DFT results

* SrV6O11(10-10) surface in P6_3/mmc, no. 194, terminated by 2 O (out of SrVO4) over 4 V, SrVO4 and O and, on the other side, terminated by SrVO2 (out of SrVO4) over O: r²SCAN average surface energy of the two slab faces 1.57 J/m2, azimuthally averaged mean surface stress (tensile > 0) 2.0 N/m
* Ca2Pt2Ag in C2/c, no. 15: r²SCAN CIELAB lightness L* 73, CIELAB red-green coordinate a* 0.00, CIELAB yellow-blue coordinate b* 0.00, CIELAB chroma C* 0.00
* C15 TaV2 in Fd-3m, no. 227, Zn_V defect, 1 in 16: BEEF-vdW density of states within about 0.4 eV of the Fermi energy 0.985 states/eV per atom
* YAuSnTe3 in Cmcm, no. 63: r2SCAN+rVV10 shortest Au–Te bond length 2.77 Å, shortest Y–Te bond length 3.10 Å, shortest Sn–Te bond length 3.21 Å
* CdIn4P4Se in R3m, no. 160: r2SCAN+rVV10 computed smallest direct band-gap energy E_g,dir 0.89 eV
* Ta3ZnN(0 1 0) surface in Cmcm, no. 63, terminated by Zn over 2 Ta: r²SCAN vertical relaxation of surface zinc (negative towards the centre of the slab) 0.18 Å
* La2CoPt in Amm2, no. 38: r²SCAN volume 24.2 A^3/atom
* Tb2Ni12P7 in P-6, no. 174: r²SCAN N_5d(E_F) of Tb in states/(eV·Tb atom) 0.40, N_3d(E_F) of Ni in states/(eV·Ni atom) 0.54, N_3p(E_F) of P in states/(eV·P atom) 0.27
* C-type Y2O3, O_i defect, in the growth that favours it most: r2SCAN with HSE06 band edges defect formation energy E^f for a mid-gap Fermi level 0.27 eV
* YOF in Pnma, no. 62: r²SCAN per-atom electron population of the occupied Y(4d) states 1.1, yttrium 4d band centre (filled states only, valence band top at zero) -2.43 eV, per-atom electron population of the occupied O(2p) states 5.0, oxygen 2p band centre (filled states only, valence band top at zero) -0.99 eV, per-atom electron population of the occupied F(2p) states 5.6, fluorine 2p band centre (filled states only, valence band top at zero) -4.05 eV
* FeTiO4 in I-4m2, no. 119: r2SCAN+U saturation magnetization 0.69 T, spin polarization ratio at the Fermi level 100 %
* AgInS2 in R-3m, no. 166, at 300 K: r²SCAN lattice thermal conductivity 4.0 W/mK, isotopically pure κ_ph 4.0 W/mK, κ_L at 100 nm grain size 3.1 W/mK, lattice heat diffusivity 2.5 mm²/s, isochoric heat capacity per unit volume 1.59 MJ/(m³ K), heat-capacity-weighted relative anharmonic linewidth (% of phonon frequency) 3.3